Simulation summary

At the r2SCAN+rVV10 level, cubic Na₃SbSe₄ shows a shear modulus of 6.5 GPa and an elastic modulus (E) of 18 GPa.
At the r²SCAN level, 2H-LiNbSe₂ (P6₃/mmc) shows a shear modulus of 47.7 GPa and an elastic modulus (E) of 116 GPa.
According to r²SCAN, tetragonal TaVOs (I4mm) has a shear modulus of 120 GPa and an elastic modulus (E) of 315 GPa.
At the r2SCAN+rVV10 level, tetragonal CsTlPo₂ (I4/mcm) shows a shear modulus of 8 GPa and an elastic modulus (E) of 21 GPa.
At the r²SCAN level, LaMg5P4 (P-3m1) shows a shear modulus of 37 GPa and an elastic modulus (E) of 93 GPa.
At the r²SCAN level, Ti4FeCd (P4/mmm) shows a shear modulus of 61 GPa and an elastic modulus (E) of 157 GPa.
According to r²SCAN, orthorhombic SrCaRu₄As₄ (Cmmm) has a shear modulus of 47 GPa and an elastic modulus (E) of 118 GPa.
According to r²SCAN, tetragonal Ta₂CoOsIr₄ (P4/mmm) has a shear modulus of 182.3 GPa and an elastic modulus (E) of 459 GPa.
At the r²SCAN level, monoclinic CdMoO₃(SO₄) (P2₁) shows a shear modulus of 11.5 GPa and an elastic modulus (E) of 29 GPa.
At the r2SCAN+rVV10 level, cubic Tl₂SnCl₆ (Fm3̄m) shows a shear modulus of 12 GPa and an elastic modulus (E) of 30 GPa.
According to r2SCAN+rVV10, TlAuTe2 (P4/mbm) has a shear modulus of 10 GPa and an elastic modulus (E) of 27 GPa.
According to r²SCAN, tetragonal NiGa₅ (I4/mcm) has a shear modulus of 53 GPa and an elastic modulus (E) of 133 GPa.
According to r2SCAN+rVV10, monoclinic Bi₂HgSe₄ (C2/m) has a shear modulus of 13 GPa and an elastic modulus (E) of 34 GPa.
At the r²SCAN level, ScPdIn2 (Cmcm) shows a shear modulus of 36 GPa and an elastic modulus (E) of 97 GPa.
According to r²SCAN, monoclinic OsIr₂PtSi₄ (Pm) (treated as non-magnetic) has a shear modulus of 107 GPa and an elastic modulus (E) of 277 GPa.
According to r²SCAN, hexagonal Ag₃Sn (P6₃/mmc) has a shear modulus of 24 GPa and an elastic modulus (E) of 66 GPa. When Ag3Sn (Pmmn) is measured, the Young's modulus is 78.9 GPa (nanoindentation).